Simulation summary

SnIrSe4 (C2/m) by r2SCAN+rVV10 (remark: metallic, and in good metals electrons carry most of the heat) -> bulk over shear modulus 2.41, longitudinal sound speed 3.19 km/s, transverse sound speed 1.65 km/s, mean sound speed 1.84 km/s, Debye temperature 192 K, minimum lattice thermal conductivity 0.44 W/(m K)
KRhHF6 (P1) by DFT-HSE06 -> calculated least direct gap 2.39 eV